Computed values

formula; functional; unit cell volume [Å³]; number of formula units Z; volume per atom [Å³]
cubic silver tantalate; r²SCAN; 61.99; 1; 12.40